Computed values

At the LDA level, HgZnTe$_{2}$ [P$\bar{4}$m2] shows a unit cell volume (4 atoms) of 122.8 Å³.
At the r2SCAN-L level, AuPb [P63/mmc] shows a unit cell volume of 105.1 Å³ and a number of formula units Z of 2.
According to LDA, TlKS [P3m1] has a unit cell volume of 86.30 Å³ and a number of formula units Z of 1.
At the HSE06 level, InBiO$_{3}$ [R3c] shows a unit cell volume (hexagonal axes, 30 atoms) of 438.7 Å³ and a volume per atom of 14.62 Å³.
At the SevenNet-l3i5 (machine-learned potential) level, Al$_{5}$GaN$_{6}$ [P31m] shows a unit cell volume (Z = 1) of 129.6 Å³.
At the r²SCAN level, In$_{2}$ZnGeN$_{4}$ [Pna2$_{1}$] shows a unit cell volume (32 atoms) of 427.8 Å³ and a volume per atom of 13.37 Å³.
At the HSE06 level, TaKF$_{6}$ [Fm$\bar{3}$m] shows a unit cell volume of 768.3 Å³ and a number of formula units Z of 4.
According to r2SCAN+rVV10, Sn$_{2}$SrSe$_{5}$ [Cmcm] has a unit cell volume of 840.6 Å³, a number of formula units Z of 4 and a volume per atom of 26.27 Å³.
According to PBEsol, SnNaAs [P6$_{3}$mc] has a unit cell volume (6 atoms) of 161.9 Å³.
According to PET-OMat (a learned potential that was trained on PBE), at its own relaxed structure and not DFT's, B11 ZrAg [P4/nmm] has a unit cell volume (4 atoms) of 81.08 Å³ and a volume per atom of 20.27 Å³.
At the PBEsol level, hexagonal close-packed Pb shows a unit cell volume (2 atoms) of 59.64 Å³.
According to r²SCAN, Bi$_{2}$CaSrO$_{6}$ [R3] has a unit cell volume (hexagonal axes) of 457.5 Å³ and a number of formula units Z of 3.
At the PBEsol level, YAlGa2N4 [I-4] shows a unit cell volume (Z = 2) of 200.8 Å³ and a volume per atom of 12.55 Å³.
At the PBEsol level, Sn$_{4}$C$_{2}$AsSe [Amm2] shows a unit cell volume (16 atoms) of 295.0 Å³.
At the PET-OMat-S (machine-learned potential) level, Ga$_{2}$LaGe$_{2}$ [P$\bar{3}$m1] shows a unit cell volume of 116.8 Å³ and a number of atoms in the cell of 5.
At the optB88-vdW level, Zn$_{3}$HgSTe$_{3}$ [R3m] shows a unit cell volume (hexagonal axes, 24 atoms) of 686.5 Å³.
At the HSE06 level, PbSn$_{3}$Cs$_{4}$Sb$_{4}$ [P3m1] shows a unit cell volume of 504.3 Å³ and a number of formula units Z of 1.
According to PBEsol, Pt$_{2}$LaGeSi [Pmm2] has a unit cell volume (Z = 2) of 184.7 Å³.
At the rev-vdW-DF2 level, Ta$_{2}$Se [P4/nmm] shows a unit cell volume (6 atoms) of 113.5 Å³ and a volume per atom of 18.91 Å³.
At the PBEsol level, M-Nb$_{2}$O$_{5}$ shows a unit cell volume (Z = 16) of 1580 Å³ and a volume per atom of 14.10 Å³.
At the GFN1-xTB (tight binding) level, Al$_{2}$GaP$_{2}$As [P3m1] shows a unit cell volume (6 atoms) of 131.7 Å³ and a volume per atom of 21.95 Å³.
According to r2SCAN+rVV10, LiEuF3 [Pnma] has a unit cell volume (Z = 4) of 228.4 Å³ and a volume per atom of 11.42 Å³.
At the LDA level, La$_{2}$Sb$_{2}$Te$_{3}$ [R$\bar{3}$m] shows a unit cell volume (hexagonal axes, 21 atoms) of 662.0 Å³.
At the PBEsol level, CrCdTe$_{2}$ [Cm] (remark: not the ground state) shows a unit cell volume of 249.5 Å³, a number of formula units Z of 2 and a volume per atom of 31.19 Å³.